First-principles data

zirconium(IV) selenide (P4_2/nmc, #137)
functional: LDA
volume of the unit cell: 136.8 Å³
number of atoms in the cell: 6

K3SmGa3B12S12I (P6322)
functional: LDA
conventional cell volume: 1273 Å³
number of formula units Z: 2
volume per atom: 19.89 Å³

Li10CuAgO8 (C2/m, #12)
functional: r²SCAN
unit cell volume (40 atoms): 388.4 Å³

NiCo2Ga3 (P4/mmm, #123)
functional: r²SCAN
unit cell volume: 69.98 Å³
number of atoms in the cell: 6

Dy2MgSn2 (P4/mbm)
functional: r²SCAN
volume of the conventional unit cell: 261.4 Å³
number of formula units Z: 2
volume per atom: 26.14 Å³

NaCaSb (F-43m, #216)
functional: MS0
volume of the conventional unit cell: 406.9 Å³
number of formula units Z: 4

RbLiZnF6 (P312, #149)
functional: HISS
cell volume V: 141.3 Å³
number of atoms in the cell: 9

Si4GeC3 (P-43m, #215)
functional: PET-OMat-S (machine-learned potential)
cell volume V: 102.9 Å³
number of formula units Z: 1

CsNiS2 (Immm, #71)
functional: PET-OMat-S (machine-learned potential)
unit cell volume: 452.9 Å³
number of formula units Z: 4

ScCoTe (P4/nmm)
functional: PBEsol
conventional cell volume (Z = 2): 118.0 Å³

AgCd2AlTe4 (I-42m, #121)
functional: PBEsol
volume of the conventional unit cell (Z = 2): 511.4 Å³
volume per atom: 31.96 Å³

WNb2Al (P4/mmm, #123)
functional: r²SCAN
volume of the unit cell: 67.57 Å³
number of formula units Z: 1

ZrTaV2O6 (R3, #146)
functional: MACE-MPA-0 (machine-learned potential)
volume of the unit cell (hexagonal axes): 361.1 Å³
number of atoms in the cell: 30

V3W2B4C3 (P-6m2, #187)
functional: r²SCAN
cell volume (Z = 1): 105.7 Å³

Al2ZnN (Cmcm, #63)
functional: PBEsol
volume of the conventional unit cell (Z = 4): 191.7 Å³

SrGa4 (I4/mmm, #139)
functional: r2SCAN+D3(BJ)
unit cell volume (10 atoms): 205.6 Å³

RbLiZnSe2 (I-4m2, #119)
functional: r2SCAN+D3(BJ)
cell volume (10 atoms): 236.6 Å³

PtMg2 (Fm-3m, #225)
functional: r2SCAN+SOC
conventional cell volume: 240.6 Å³
number of formula units Z: 4

PtInTl (F-43m)
functional: PBE
unit-cell volume (Z = 4): 286.9 Å³

La2Fe2Cl (P6_3/mmc, #194)
functional: r²SCAN
volume of the unit cell (Z = 2): 243.1 Å³

YAlO3 (Cm)
functional: r²SCAN
unit cell volume: 246.9 Å³
number of formula units Z: 4

Ba4GeP (P4/mmm)
functional: PBEsol
cell volume V: 229.3 Å³
number of atoms in the cell: 6
volume per atom: 38.22 Å³

Li2MoO4 (R-3)
functional: r2SCAN0
unit cell volume (hexagonal axes): 1663 Å³
number of formula units Z: 18

Mg2LaYZn4In2 (C222, #21)
functional: PBEsol
volume of the unit cell: 421.7 Å³
number of formula units Z: 2